First-principles data

r2SCAN meta-GGA predicts that hexagonal K₅Pu₃O₁₂ in P6̄2m, no. 189 has an energy above the hull (EAH) of 0.0 meV atom⁻¹, an atomisation energy per atom of 4.86 eV atom⁻¹, a DOS at the Fermi level of 0.22 per eV per atom, a bare Sommerfeld coefficient of 10.6 mJ/(mol K²), a crystallographic density Dx of 5.46 g/cm³ and a DFT+SOC formation energy of -2.533 eV atom⁻¹.
HSE06, harmonic gives FeSi-type RuGe a vibrational entropy at 298 K (HSE06) of 55.8 J/(mol K), an ω_upper/ω_lower of the lowest phonon gap (HSE06, 1 if none) of 1, a HSE06 hybrid-functional frequency of the top Gamma-point mode excluding the LO shift of 308 cm-1, a wavenumber of the largest imaginary mode at the HSE06 level (written as negative, 0 if absent) of 0 cm-1, a lowest zone-center optical phonon frequency (HSE06, imaginary shown as negative) of 132 cm-1 and a ⟨ωph⟩ (HSE06) of 205 cm-1.
r2SCAN meta-GGA predicts that amorphous W62Zr21N17 (remark: a learned potential made the glass; some cells are partly ordered) has a S_vib(300 K) of 3.93 k_B per atom and an energy of zero-point motion of 37.7 meV atom⁻¹.
r2SCAN meta-GGA gives non-crystalline WN (atomic ratio W:N = 64:36) (remark: a learned potential made the glass) a DOS at the Fermi level of 0.41 per eV per atom and a bare electronic specific heat coefficient of 1.17 ×10⁻⁴ k_B/K per atom.
r2SCAN meta-GGA gives tetragonal Ba₂Zn₃In₄Sn in P4̄m2, no. 115 an energy above the hull (EAH) of 55 meV atom⁻¹, an atomisation energy per atom of 2.56 eV atom⁻¹, a DOS at the Fermi level of 0.37 per eV per atom, a bare Sommerfeld coefficient of 8.8 mJ/(mol K²), a crystallographic density Dx of 6.53 g/cm³ and a DFT+SOC formation energy of -0.424 eV atom⁻¹.
r2SCAN meta-GGA predicts that rhombohedral Y₂Ru₃Ge in R3̄m, no. 166 has an energy above the hull (EAH) of 85 meV atom⁻¹, an atomisation energy per atom of 5.64 eV atom⁻¹, a DOS at the Fermi level of 0.71 per eV per atom, a bare Sommerfeld coefficient of 10.02 mJ/(mol K²) and a crystallographic density Dx of 8.60 g/cm³.
r2SCAN meta-GGA gives hexagonal Rh₂Zn₃Sn₂ in P6₃/mmc, no. 194 an energy above the hull (EAH) of 35 meV atom⁻¹, an atomisation energy per atom of 3.48 eV atom⁻¹, a DOS at the Fermi level of 0.42 per eV per atom, a bare Sommerfeld coefficient of 6.86 mJ/(mol K²), a crystallographic density Dx of 8.71 g/cm³ and a DFT+SOC formation energy of -0.358 eV atom⁻¹.
r2SCAN meta-GGA gives hexagonal YScPt₄Al₂ in P6̄m2, no. 187 an energy above the hull (EAH) of 23 meV atom⁻¹, an atomisation energy per atom of 6.01 eV atom⁻¹, a DOS at the Fermi level of 0.49 per eV per atom, a bare Sommerfeld coefficient of 9.20 mJ/(mol K²), a crystallographic density Dx of 11.28 g/cm³ and a DFT+SOC formation energy of -1.227 eV atom⁻¹.
PBEsol+DMFT predicts that orthorhombic Ti₂Cu₃Al in Cmmm, no. 65 has a Sommerfeld coefficient of 22.656 mJ/(mol K²).
r2SCAN meta-GGA predicts that ZrHfO4 in I41/a has an average linear thermal expansion coefficient at room temperature of 11.16 ppm/K, a basal-plane linear expansion coefficient α⊥ at room temperature of 9.073 ppm/K, a linear expansion coefficient α∥c at room temperature of 15.33 ppm/K, a mean Gruneisen parameter ⟨γ⟩ (300 K) of 2.261, an isobaric heat capacity at room temperature of 115.56 J/(mol K) and an entropy S at T = 298.15 K of 115.68 J/(mol K).
r2SCAN meta-GGA predicts that orthorhombic ZrTa₂Ru₂ in Cmcm, no. 63 has an energy above the hull (EAH) of 92 meV atom⁻¹, an atomisation energy per atom of 7.25 eV atom⁻¹, a DOS at the Fermi level of 0.59 per eV per atom, a bare Sommerfeld coefficient of 7.00 mJ/(mol K²), a crystallographic density Dx of 12.94 g/cm³ and a DFT+SOC formation energy of -0.414 eV atom⁻¹.
r2SCAN meta-GGA gives monoclinic BaAl₄O₇ in C2/c, no. 15 a heat capacity at constant volume (50 K) of 29 J/(mol K), a heat capacity at constant volume (100 K) of 77 J/(mol K), a heat capacity at constant volume (200 K) of 152 J/(mol K), a heat capacity at constant volume (298 K) of 202 J/(mol K), a heat capacity at constant volume (600 K) of 265 J/(mol K) and a heat capacity at constant volume (1000 K) of 286 J/(mol K).
PBEsol+DMFT gives orthorhombic Cu₂CdVS₂Se₂ in Fmm2, no. 42 (on the lattice of Cu2CdSnS2Se2) a Sommerfeld coefficient of 38.832 mJ/(mol K²).
r2SCAN meta-GGA gives BaFe2GeN2 in P21/m an energy above the hull (EAH) of 135 meV atom⁻¹, an atomisation energy per atom of 4.46 eV atom⁻¹, a DOS at the Fermi level of 0.25 per eV per atom, a bare Sommerfeld coefficient of 3.48 mJ/(mol K²) and a crystallographic density Dx of 5.24 g/cm³.
r2SCAN+rVV10 gives rhombohedral Mn₃Cr₃Te₈ in R3̄m, no. 166 an energy above the hull (EAH) of 15 meV atom⁻¹, an atomisation energy per atom of 3.46 eV atom⁻¹, a DOS at the Fermi level of 0.21 per eV per atom, a bare Sommerfeld coefficient of 6.9 mJ/(mol K²), a crystallographic density Dx of 5.85 g/cm³ and a DFT+SOC formation energy of -0.473 eV atom⁻¹.
r2SCAN meta-GGA gives monoclinic CaGa₃Ge in Cm, no. 8 an energy above the hull (EAH) of 84 meV atom⁻¹, an atomisation energy per atom of 3.23 eV atom⁻¹, a DOS at the Fermi level of 0.23 per eV per atom, a bare Sommerfeld coefficient of 2.75 mJ/(mol K²) and a crystallographic density Dx of 5.16 g/cm³.
r2SCAN, harmonic, at constant volume gives Ag6(TeO6)(O2) in R-3 a CV(298 K) from r2SCAN harmonic phonons of 318 J/(mol K).
r2SCAN meta-GGA predicts that orthorhombic SrZn₄ in Cmcm, no. 63 has an energy above the hull (EAH) of 17 meV atom⁻¹, an atomisation energy per atom of 1.78 eV atom⁻¹, a DOS at the Fermi level of 0.50 per eV per atom, a bare Sommerfeld coefficient of 5.90 mJ/(mol K²) and a crystallographic density Dx of 5.79 g/cm³.
PET-OMAD-S (machine-learned potential) predicts that orthorhombic NbPdSi in Pnma, no. 62 has a lowest optical-branch frequency at the BZ center (negative for an imaginary mode) of 106.2 cm-1, an average linear thermal expansion coefficient at room temperature of 9.235 ppm/K, a mean Gruneisen parameter ⟨γ⟩ (300 K) of 2.100, an isobaric heat capacity at room temperature of 68.64 J/(mol K) and an entropy S at T = 298.15 K of 84.30 J/(mol K).
r2SCAN, harmonic predicts that NdRu2B2 in Fddd has a band-edge frequency ratio f_upper/f_lower of the first phononic bandgap calculated with r2SCAN (1 if no gap exists) of 1.16, a r2SCAN ZPE of 55.9 meV atom⁻¹ and a phonon entropy at 298 K calculated with r2SCAN of 125.0 J/(mol K).
r2SCAN meta-GGA gives Ca2AuGa7 in P-4m2 an energy above the hull (EAH) of 24 meV atom⁻¹, an atomisation energy per atom of 3.22 eV atom⁻¹, a DOS at the Fermi level of 0.21 per eV per atom, a bare Sommerfeld coefficient of 4.9 mJ/(mol K²), a crystallographic density Dx of 6.44 g/cm³ and a DFT+SOC formation energy of -0.479 eV atom⁻¹.
r2SCAN meta-GGA gives SrSnTeO6 in P312 a phonon entropy Sph(50 K) of 14.4 J/(mol K), a phonon entropy Sph(100 K) of 47.7 J/(mol K), a phonon entropy Sph(200 K) of 116.1 J/(mol K), a phonon entropy Sph(298 K) of 175.5 J/(mol K), a phonon entropy Sph(600 K) of 307.8 J/(mol K) and a phonon entropy Sph(1000 K) of 416.7 J/(mol K).
r2SCAN meta-GGA gives trigonal Au₁₀Zn₆Ga in P3̄1m, no. 162 an energy above the hull (EAH) of 44 meV atom⁻¹, an atomisation energy per atom of 2.86 eV atom⁻¹, a DOS at the Fermi level of 0.27 per eV per atom, a bare Sommerfeld coefficient of 10.7 mJ/(mol K²), a crystallographic density Dx of 14.43 g/cm³ and a DFT+SOC formation energy of -0.161 eV atom⁻¹.
PBEsol+DMFT predicts that MgPtPd4 in Cmmm has a Sommerfeld coefficient of 15.072 mJ/(mol K²).
PBEsol+DMFT gives cubic Zr₃TiO in Pm3̄m, no. 221 a Sommerfeld coefficient of 11.155 mJ/(mol K²).
PBEsol+DMFT gives tetragonal Sc₃Ni₂Zn in P4/mmm, no. 123 a Sommerfeld coefficient of 11.238 mJ/(mol K²).
PBEsol+DMFT gives tetragonal TaCo₆Cu in P4/mmm, no. 123 (+2% uniaxial strain along [001]) a Sommerfeld coefficient of 78.912 mJ/(mol K²).
r2SCAN+rVV10 gives amorphous Si66Ca21Y13 oxynitride with 29% N (remark: a learned potential made the glass) a S_vib(300 K) of 1.84 k_B per atom and an energy of zero-point motion of 92.9 meV atom⁻¹.
r2SCAN, quasi-harmonic to first order, at constant pressure, with the electrons' part, if any gives trigonal LaAlTeO₆ in P312, no. 149 a r2SCAN-calculated heat capacity Cp at room temperature of 162.9 J/(mol K).
r2SCAN+rVV10 predicts that monoclinic MgCd₂Te₃ in Cc, no. 9 has a heat capacity at constant volume (50 K) of 72.0 J/(mol K), a heat capacity at constant volume (100 K) of 113.4 J/(mol K), a heat capacity at constant volume (200 K) of 138.0 J/(mol K), a heat capacity at constant volume (298 K) of 144.0 J/(mol K), a heat capacity at constant volume (600 K) of 148.2 J/(mol K) and a heat capacity at constant volume (1000 K) of 149.4 J/(mol K).
r2SCAN meta-GGA gives SmZnTl in P63/mmc (remark: 4f levels left out) a DOS at the Fermi level of 0.42 per eV per atom, a bare Sommerfeld coefficient of 2.97 mJ/(mol K²), a crystallographic density Dx of 9.74 g/cm³ and a N(EF) with SOC of 0.42 per eV per atom.
r2SCAN meta-GGA predicts that hexagonal FrHg₃F₉ in P6/mmm, no. 191 has an energy above the hull (EAH) of 27 meV atom⁻¹, a DOS at the Fermi level of 0.31 per eV per atom, a bare Sommerfeld coefficient of 9.4 mJ/(mol K²), a crystallographic density Dx of 6.55 g/cm³ and a DFT+SOC formation energy of -1.621 eV atom⁻¹.